First-principles data

Within r2SCAN, FePt2Ni4 (C2/m) (remark: another spin order may be lower) is found to have a magnetic moment of 6.96 μB per formula unit.
Co1 Ru1 (R3̄m) was studied in PBEsol (remark: doubtful; another spin order may be lower), where its magnetic moment equals 1.33 μB per formula unit.
AgZnNbSe4 (P-42m) was studied in r²SCAN+rVV10, where its magnetic moment equals 0.00 μB per formula unit.
Within r2SCAN, Dy1 Ir1 Si1 (Pnma) (remark: 4f moments left out) is found to have a magnetic moment of 0.00 μB per formula unit.
Co1 O6 Ti1 Y2 (P2₁/m) was studied in r²SCAN+U, where its magnetic moment equals 0.00 μB per formula unit.
In1 Sc4 Zr4 (I4/mmm) was studied in r2SCAN (remark: the magnetic order is undecided), where its magnetic moment equals 0.00 μB per formula unit.
Within r2SCAN, MnIrPdAl (I-4m2) is found to have a magnetic moment of 0.00 μB per formula unit.
Within r²SCAN+U, B4 Mg3 Mn5 O16 (P1) (remark: the magnetic order is undecided) is found to have a magnetic moment of 5.00 μB per formula unit.
Within HSEsol, Al1 As4 Cu1 Si2 (I4̄) is found to have a magnetic moment of 0.00 μB per formula unit.
Fe1 Rb1 Se2 (C2/c) was studied in PBEsol+SOC, where its magnetic moment equals 0.00 μB per formula unit.
Bi1 Fe1 Na1 O6 Ti1 (R3) was studied in HSE06 (remark: another spin order may be lower), where its magnetic moment equals 4.0 μB per formula unit.
HgTe (I41/amd) was studied in r²SCAN+D4, where its magnetic moment equals 0.00 μB per formula unit.
layered perovskite LiLaNb₂O₇ (I4̄m2) was studied in r2SCAN, where its magnetic moment equals 0.00 μB per formula unit.
BiAsO (P21/m) was studied in r2SCAN, where its magnetic moment equals 0.00 μB per formula unit.
In3 Mn1 Na4 Se8 (R3̄m) was studied in r2SCAN, where its magnetic moment equals 4.0 μB per formula unit.
Within r2SCAN, O4 Pa1 V1 (Cmmm) is found to have a magnetic moment of 2.00 μB per formula unit.